DFT results

BeO in P42/mnm, Li on Be's site by DD-RSH-CAM (remark: further charges may be stable) → transition level ε(0/-1) measured from the VBM 2.63 eV, transition level ε(0/-1) measured down from the CBM 8.71 eV
1T-HfSe2 in P-3m1, Al on Hf's site by DFT-HSE06 → transition level ε(0/-1) measured from the VBM 0.01 eV, transition level ε(0/-1) measured down from the CBM 1.16 eV
BeP₄Si₂Zn in I4̄, C_{P} by DFT-HSE06 → transition level ε(0/-1) measured from the VBM 0.07 eV, transition level ε(0/-1) measured down from the CBM 1.90 eV
Cs2Pd(N3)4 in P21/c, Cs vacancy by r2SCAN with HSE06 band edges (remark: further charges may be stable) → transition level ε(0/-1) measured from the VBM 1.10 eV, transition level ε(0/-1) measured down from the CBM 1.90 eV
Ba₂O₆TaY in Fm3̄m, N_{O} by DD-RSH-CAM (remark: The perfect crystal gains by a distortion that a defect or a carrier set off in another calculation, so it is probably unstable at 0 K, and these numbers are for the undistorted form) → transition level ε(+3/+2) measured from the VBM 1.58 eV, transition level ε(+3/+2) measured down from the CBM 4.64 eV, transition level ε(0/-1) measured from the VBM 2.80 eV, transition level ε(0/-1) measured down from the CBM 3.42 eV
O₃PbTe in P4₁, vanadium-on-tellurium substitution by DD-RSH-CAM (remark: further charges may be stable) → transition level ε(+1/0) measured from the VBM 2.61 eV, transition level ε(0/-1) measured from the VBM 3.65 eV
melt-quenched amorphous Al₃NO₃, Nᵢ, mean over sites by DFT-HSE06 (remark: this method failed its lab check in oxides; a learned potential made the glass) → transition level ε(-2/-3) measured from the VBM 2.71 eV, transition level ε(-2/-3) measured down from the CBM 1.86 eV, transition level ε(+1/-1) measured from the VBM 1.99 eV, transition level ε(+1/-1) measured down from the CBM 2.58 eV, transition level ε(0/-2) measured from the VBM 2.82 eV, transition level ε(0/-2) measured down from the CBM 1.75 eV
Cu2MgSiS4 in Pmn21, Co on Mg's site by DD-RSH-CAM → transition level ε(+1/0) measured from the VBM 0.50 eV, transition level ε(+1/0) measured down from the CBM 3.33 eV, transition level ε(0/-1) measured from the VBM 3.66 eV, transition level ε(0/-1) measured down from the CBM 0.17 eV
PS₄Sb in P1̄, Sᵢ by DFT-HSE06 (remark: further charges may be stable) → transition level ε(+2/0) measured from the VBM 0.73 eV, transition level ε(+2/0) measured down from the CBM 2.01 eV, transition level ε(0/-2) measured from the VBM 1.94 eV, transition level ε(0/-2) measured down from the CBM 0.81 eV
Mg₂S₂SeZn in Cmc2₁, Li_{Zn} by r2SCAN with HSE06 band edges (remark: further charges may be stable) → transition level ε(0/-1) measured from the VBM 1.13 eV, transition level ε(0/-1) measured down from the CBM 2.68 eV
theta-Al₂O₃, (N_{O}–Ga_{Al}) defect complex by PBE0 → transition level ε(+3/+1) measured from the VBM 0.41 eV, transition level ε(+1/0) measured from the VBM 1.71 eV, transition level ε(0/-1) measured from the VBM 3.00 eV
BaCuSe₃Y in Cmcm, Vac_{Se}, site 8f at 0 0.36 0.56 by DD-RSH-CAM (remark: further charges may be stable) → transition level ε(+2/+1) measured from the VBM 1.30 eV, transition level ε(+2/+1) measured down from the CBM 0.87 eV, transition level ε(+1/0) measured from the VBM 1.73 eV, transition level ε(+1/0) measured down from the CBM 0.44 eV
4H-SiC in P63mc, B on C's site next to O on C's site by DFT-HSE06 → transition level ε(+1/0) measured from the VBM 2.48 eV, transition level ε(+1/0) measured down from the CBM 0.66 eV, transition level ε(0/-1) measured from the VBM 2.62 eV, transition level ε(0/-1) measured down from the CBM 0.52 eV
antiperovskite Ca3BiN in Pm-3m, interstitial N by r2SCAN with HSE06 band edges → transition level ε(0/-1) measured from the VBM 0.57 eV, transition level ε(0/-1) measured down from the CBM 0.48 eV
AlVO4 in P-1, Si on Al's site, site 2i at 0.46 0.38 0.71 by DFT-HSE06 (remark: further charges may be stable) → transition level ε(+1/0) measured from the VBM 3.16 eV, transition level ε(+1/0) measured down from the CBM 1.56 eV
Ba3In2P4 in C2/c, In on Ba's site, site 4e at 0 0.1 0.25 by r2SCAN+rVV10 with HSE06 band edges (remark: further charges may be stable) → transition level ε(+1/0) measured from the VBM 0.72 eV, transition level ε(+1/0) measured down from the CBM 1.10 eV, transition level ε(0/-1) measured from the VBM 0.81 eV, transition level ε(0/-1) measured down from the CBM 1.01 eV